With r²SCAN+rVV10 with HSE06 band edges, we obtain for Ti5Al2C3(0001) (R-3m)/MgSe(100) (Fm-3m) (remark: this method failed a lab check: a barrier's change between two metals on one substrate) an n-type Schottky barrier height of -0.35 eV and a p-type Schottky barrier height of 2.88 eV.
Calculations on TiIr3(111) (Pm-3m)/Sr3V2O8(0001) (R-3m) with r²SCAN+rVV10 with HSE06 band edges (remark: this method failed a lab check: a barrier's change between two metals on one substrate) yield an n-type Schottky barrier height of 1.11 eV and a p-type Schottky barrier height of 4.12 eV.
Calculations on single-layer arsenene supported on TaC(100) with r²SCAN+rVV10 with HSE06 band edges (remark: this method failed a lab check: a barrier's change between two contacts, against spectra) yield an n-type Schottky barrier height of 0.286 eV and a p-type Schottky barrier height of 1.82 eV.
With r²SCAN+rVV10 with HSE06 band edges, we obtain for Cu3Au(111) on ZrO2(001) (baddeleyite structure) an n-type Schottky barrier height of 1.43 eV.